DFT results

Formula & Space group & Functional & Result \\
\hline
rhombohedral KVTe2 & R-3m, #166 & PBE & unit cell volume (hexagonal axes, Z = 3) 358.9 Å³ \\
tetragonal NaSr3Ti2V2N8 & P4mm, #99 & r2SCAN & unit cell volume 221.9 Å³; number of atoms in the cell 16 \\
thenardite (sodium sulfate) & Fddd, #70 & r2SCAN+D4 & unit cell volume (Z = 8) 689.9 Å³ \\
monoclinic hafnium germanate & P21/c, #14 & SCAN & unit cell volume (12 atoms) 129.5 Å³ \\
monoclinic CoPdNi6Ge4Si4 & Cm, #8 & PET-OMat-S (machine-learned potential) & unit cell volume 422.3 Å³; number of formula units Z 2 \\
trigonal GaCu & P3m1, #156 & PBE & unit cell volume (Z = 3) 87.89 Å³ \\
orthorhombic BaIrZn4 & Cmcm, #63 & r2SCAN & unit cell volume (24 atoms) 470.6 Å³ \\
monoclinic magnesium arsenate & P21/c, #14 & HSE06 & unit cell volume 347.1 Å³; number of atoms in the cell 26 \\
Ba4Ir3NbO12 & R-3m & r2SCAN & unit cell volume (hexagonal axes) 828.6 Å³; number of atoms in the cell 60 \\
rhombohedral LuAl(BO3)2 & R-3, #148 & HSE06 & unit cell volume (hexagonal axes, 30 atoms) 285.3 Å³ \\
rhombohedral Tl2Ga2AlSb5 & R3m, #160 & HSEsol & unit cell volume (hexagonal axes) 933.1 Å³; number of formula units Z 3; volume per atom 31.10 Å³ \\
tetragonal MgBi2O6 & P42/mnm, #136 & PBEsol & unit cell volume (18 atoms) 230.8 Å³ \\